O5SiV2 [No. 70], neutral vanadium vacancy, V-rich chemical potentials
functional: r2SCAN+U
ΔM_tot: 1 μB

Br4FeLi2 [No. 65]
functional: r2SCAN+U
first-neighbor distance r(Fe–Br): 2.62 Å
first-neighbor distance r(Li–Br): 2.71 Å

AgCoY [No. 63]
functional: r²SCAN
Y-site Vzz: -2.31 ×10²¹ V/m²
Y quadrupolar asymmetry parameter ηQ: 0.35
Co-site Vzz: -2.64 ×10²¹ V/m²
Co quadrupolar asymmetry parameter ηQ: 1
magnitude of the Co quadrupole coupling constant: 26.8 MHz
frequency of the uppermost Co NQR line: 5.13 MHz

cubic zinc dioxide
functional: r²SCAN
rms displacement of O along one axis at 0 K: 5.4 pm
rms displacement of O along one axis at 300 K: 7.4 pm
rms displacement of Zn along one axis at 0 K: 4.1 pm
rms displacement of Zn along one axis at 300 K: 7.5 pm